First-principles data

When Gd2RuO5 [C2/m] is calculated with DFT (r2SCAN), the mass per unit volume is 7.52 g/cm^3, the E_hull (compound itself excluded from the hull) is 28 meV/atom and the E_coh is 6.37 eV per atom.
We ran DFT (r2SCAN) on ZnIn6Al2SnN10 [P1] and found that its mass per unit volume is 6.33 g/cm^3 and its E_hull (compound itself excluded from the hull) is 25 meV/atom.
We ran r²SCAN+U on LiFeSb2O7 [C222_1, no. 20] and found that its mass per unit volume is 6.08 g/cm^3 and its E_hull (compound itself excluded from the hull) is 42 meV/atom.
When PmHCl2 [R3m, no. 160] is calculated with optB86b-vdW, the mass per unit volume is 4.31 g/cm^3 and the E_hull (compound itself excluded from the hull) is -23 meV/atom.